Calculated properties

crystal, space group, functional, D(E_F) [per eV per atom]
ScHf2Zr8, P-1, DFT (r2SCAN), 1.11
Ca₄Pt₂AgAu, "R3̄m, No. 166", DFT (r2SCAN), 0.50